First-principles data

DFT-HSE06 gives the (001) SrSn2Se3 surface in Immm (top layer SnSe, then SrSe, from the bulk band edges) a surface electron affinity of 4.38 eV.
r2SCAN+rVV10 gives the (011) CuSeO4·5H2O surface in P-1 (top layer O (out of OH2), then 2 H (out of OH2) and H, from the bulk band edges) a surface electron affinity of 4.93 eV.
DFT-r2SCAN gives the (110) Sr2OsH6 surface in Fm-3m (top layer 2 H, then Sr2OsH2, from the bulk band edges) a surface electron affinity of 1.57 eV.
r2SCAN+U gives the (11-20) Mn3CrO6 surface in R-3 (top layer O, then Mn, from the bulk band edges) a surface electron affinity of 4.15 eV.